{"compound": "Al2Rh4NbTi", "space_group": "Pmm2, No. 25", "method": "HSE", "calculated bandgap energy [eV]": 0.00}
{"compound": "GaAgGe2Se6", "space_group": "Cc, No. 9", "method": "G0W0 with spin-orbit coupling", "calculated bandgap energy [eV]": 2.42, "experiment": "GaAgGe2Se6 (Fdd2): optical gap = 2.16 eV (single crystal, 300 K, at fixed absorption level 300 cm-1, optical transmission)"}